r²SCAN run on CaCoN (#131) finished: V/N = 14.9 Å3/atom
HSE03 run on BaSr2Y (#123) finished: average DOS within approximately ±0.2 eV of the Fermi level = 1.096 states/eV per atom, mean Fermi speed = 1.719 10⁵ m/s
r²SCAN+U and HSE06 run on MnPtHfO6 (#102) finished: ε(0) = 16.8
HSE run on majindeite (Mg2Mo3O8) finished: calculated E_g (direct) = 2.98 eV, calculated E_gap with SO coupling = 2.98 eV
HISS run on W2MoCo3 (Pmm2), -1.2% biaxial strain in the (010) plane finished: V/N = 12.6 Å3/atom
r²SCAN run on AgScS2 (#160) finished: E above hull = 39 meV per atom, cohesive energy = 4.59 eV/atom, mass per unit volume = 4.61 g/cc
r²SCAN run on PbH3Br (Cmc21) finished: electron effective mass m* = 0.40 mₑ
r²SCAN run on BaSrPtO3 (#12) finished: centroid of the Ba-projected phonon DOS = 110 cm⁻¹, centroid of the Sr-projected phonon DOS = 138 cm⁻¹, centroid of the Pt-projected phonon DOS = 144 cm⁻¹, centroid of the O-projected phonon DOS = 353 cm⁻¹
r²SCAN run on AgZnBr3 (#12) finished: bandgap (r2SCAN, SOC not included) = 2.32 eV
r²SCAN run on CaCo2B2 (#70) finished: V/N = 11.9 Å3/atom
r²SCAN run on SrTaO3 (#127) finished: percent change in lattice parameter a per 1% change in volume = 0.37, axial strain ε_c (%) at a volume strain of 1% = 0.25
r²SCAN+rVV10 run on Ba2SnSb2 (#36) finished: centroid of the Ba-projected phonon DOS = 76 cm⁻¹, centroid of the Sn-projected phonon DOS = 102 cm⁻¹, centroid of the Sb-projected phonon DOS = 95 cm⁻¹
r²SCAN+rVV10 run on Pm-3m CoAl(110) on I-42d CuGaS2(101) (remark: this method failed a lab check: work of separation) finished: work of separation per unit area = 1.60 J/m²
r²SCAN run on B2 OsAl finished: net magnetization = 0.00 μB per atom
r²SCAN+rVV10 run on Rb2Tl2GeO4 (P21/m) finished: hole DOS mass m_dh = 3.4 mₑ, N_v at 300 K = 1.6e+20 per cm³, energy spacing of the two uppermost valence bands = 0.33 eV
r²SCAN+rVV10 run on La4GaAsSe2 (P2/m) finished: mean La Bader volume = 24.0 Å^3, mean Ga Bader volume = 35.6 Å^3, mean As Bader volume = 35.1 Å^3, mean Se Bader volume = 34.1 Å^3